Calculated properties

Formula & Symmetry & Functional & Remark & Result \\
\hline
Ba9Ge4O & I4/m & HSE06+SOC & - & undoped carriers of each sign (300 K) 5.7e+15 per cm³; undoped carriers of each sign (600 K) 1.3e+18 per cm³; undoped carriers of each sign (900 K) 1.3e+19 per cm³ \\
Ca2ZnN2 & I4/mmm & r2SCAN+SOC & The undoped crystal's own electrons and holes change the coefficient by 10 μV/K or more up to 10¹⁹ per cm³ at 900 K, and the second set's often at heavier doping and lower temperature too. Those values hang on the gap, and on giving electrons and holes the same relaxation time. r2SCAN usually makes a gap too narrow. HSE06 gives these bands a gap of 1.63 eV & undoped carriers of each sign (600 K) 2.2e+16 per cm³; undoped carriers of each sign (900 K) 9.8e+17 per cm³ \\
Ag2CdSiO4 & I-4 & r2SCAN+SOC & The undoped crystal's own electrons and holes change the coefficient by 10 μV/K or more up to 10¹⁸ per cm³ at 300 K, up to 10¹⁹ at 600 K and up to 10²⁰ at 900 K, and the second set's often at heavier doping and lower temperature too. Those values, of which some even have their sign reversed, hang on the gap, and on giving electrons and holes the same relaxation time. r2SCAN usually makes a gap too narrow. HSE06 gives these bands a gap of 1.24 eV & undoped carriers of each sign (300 K) 1.4e+17 per cm³; undoped carriers of each sign (600 K) 4.1e+18 per cm³; undoped carriers of each sign (900 K) 1.7e+19 per cm³ \\
Cs2PdI6 & Fm-3m & HSE06+SOC & - & undoped carriers of each sign (600 K) 2.1e+18 per cm³; undoped carriers of each sign (900 K) 1.6e+19 per cm³ \\
Ba2Zn2Bi2O & P63/mmc & HSE06+SOC & - & undoped carriers of each sign (300 K) 2.1e+17 per cm³; undoped carriers of each sign (600 K) 1.4e+18 per cm³; undoped carriers of each sign (900 K) 5.6e+18 per cm³ \\
RbY2CuS4 & Cmcm & r2SCAN+SOC & The undoped crystal's own electrons and holes change the coefficient by 10 μV/K or more up to 10¹⁸ per cm³ at 900 K, and the second set's often at heavier doping and lower temperature too. Those values hang on the gap, and on giving electrons and holes the same relaxation time. r2SCAN usually makes a gap too narrow & undoped carriers of each sign (600 K) 9.8e+14 per cm³; undoped carriers of each sign (900 K) 1.1e+17 per cm³ \\
Be2SnGeAs4 & I-4 & r2SCAN+SOC & The undoped crystal's own electrons and holes change the coefficient by 10 μV/K or more up to 10¹⁸ per cm³ at 900 K, and the second set's often at heavier doping and lower temperature too. Those values hang on the gap, and on giving electrons and holes the same relaxation time. r2SCAN usually makes a gap too narrow. HSE06 gives these bands a gap of 1.19 eV & undoped carriers of each sign (600 K) 9.6e+15 per cm³; undoped carriers of each sign (900 K) 3.4e+17 per cm³ \\
CuGaSe2 & P3m1 & HSE06+SOC & - & undoped carriers of each sign (300 K) 2.1e+19 per cm³; undoped carriers of each sign (600 K) 5.8e+19 per cm³; undoped carriers of each sign (900 K) 9.7e+19 per cm³ \\